Calculated properties

CaAg₂O₄ (I4₁/a), point defect Nd_Ca, at the chemical potentials of the host's decomposition phases / r2SCAN with HSE06 band edges (remark: further charges may be stable) / formation energy with the Fermi level at midgap: -0.92 eV